First-principles data

- monoclinic MoBa₂CsF₈ [No. 10]: r2SCAN+U hole mass (along c) 22 m_e
- monoclinic SrBaGeO₄ [No. 11]: DFT (r2SCAN) energy above hull 62 meV/atom, cohesive energy 5.41 eV/atom, density 5.05 g/cm³
- cubic SnPdTe [No. 216]: hybrid DFT (HSE06) calculated band gap 0.00 eV
- trigonal Ta₃Sr₂NaO₉(112̄0) [No. 164]: DFT (r2SCAN) work function 3.12 eV
- triclinic Bi₂SrB₄O₁₀ [No. 2], n-type carriers: HSE06 + SOC (remark: The electrons are so heavy that they may hop rather than move in bands, which the calculation assumes) Seebeck coefficient at 300 K (doping 1e+18 per cm³) -686 μV/K, Seebeck coefficient at 300 K (doping 1e+19 per cm³) -488 μV/K, Seebeck coefficient at 300 K (doping 1e+20 per cm³) -290 μV/K, Seebeck coefficient at 300 K (doping 1e+21 per cm³) -90 μV/K
- orthorhombic Zn₃BeSe₂Te₂ [No. 25], under an applied pressure of 4.5 GPa: DFT (r2SCAN) static dielectric constant 9.1
- monoclinic MgSiAsP [No. 9]: HSE06 + SOC undoped Seebeck coefficient (900 K) -416 μV/K
- hexagonal Ga₂Cd₃Sr [No. 191]: DFT (LDA) volume 21.9 Å³ per atom
- tetragonal TiHfCa₂O₆ [No. 87]: GW (G0W0@r2SCAN) calculated band gap 4.92 eV
- LiTiPdGa [F-43m]: AM05 hole mass (harmonic mean over directions) 1.028 m_e
- hexagonal PdZrAs [No. 194]: DFT (r2SCAN) lattice constant a 4.178 Å, lattice constant c 14.24 Å
- orthorhombic Ir₂NiY₂ [No. 71]: DFT (r2SCAN) electrons per atom (filled shells, Y 4d) 2.0, band centre from the Fermi level (filled shells, Y 4d) -2.79 eV, electrons per atom (filled shells, Ni 3d) 8.8, band centre from the Fermi level (filled shells, Ni 3d) -1.66 eV, electrons per atom (filled shells, Ir 5d) 8.1, band centre from the Fermi level (filled shells, Ir 5d) -2.81 eV
- monoclinic MnAgRbCl₄ [No. 11]: r2SCAN+U+rVV10 mean Bader charge (Rb) 0.88 e, mean Bader charge (Ag) 0.59 e, mean Bader charge (Mn) 1.38 e, mean Bader charge (Cl) -0.71 e
- Ba5(PO4)3Br [P63/m]: r2SCAN + SOC valence spin splitting 0.00 meV, valence spin splitting coefficient α 0.00 eV Å, conduction spin splitting 0.00 meV, conduction spin splitting coefficient α 0.00 eV Å
- monoclinic Zn₃TeSe₂(331̄) [No. 9], top layer Zn₂TeSe₂, then Zn, from the bulk band edges: r2SCAN+rVV10 surface electron affinity 3.93 eV
- cubic W₄AlS₈ [No. 216]: DFT (r2SCAN) mean Bader basin volume (Al) 5.5 Å³, mean Bader basin volume (W) 13.2 Å³, mean Bader basin volume (S) 21.7 Å³